Computed values

[r2SCAN shifted to the HSE06 gap] K2ZrH6 (Ama2): long-wavelength refractive index = 1.88, ε∞ = 3.54, RI at 589 nm = 1.94, zero-frequency electronic birefringence Δn(0) = 0.094, birefringence (λ = 589 nm) = 0.114, Abbe coefficient = 20
[DFT-PBEsol] As2Cd2KRb (P-3m1): softest optical mode frequency at q = 0 (negative if unstable) = 41.18 1/cm
[r2SCAN+rVV10] MnSb2Se6Tl3 (C2/m): Sb quadrupolar coupling constant CQ (absolute value) = 2.40 MHz, maximum antimony nuclear quadrupole resonance (NQR) frequency = 0.703 MHz
[DFT-r2SCAN] CoNi2Pt (Pmm2): per-atom electron population of the occupied Co(3d) states = 7.7, occupied Co 3d band center relative to the Fermi level = -2.90 eV, per-atom electron population of the occupied Ni(3d) states = 8.8, occupied Ni 3d band center relative to the Fermi level = -2.22 eV, per-atom electron population of the occupied Pt(5d) states = 9.0, occupied Pt 5d band center relative to the Fermi level = -4.03 eV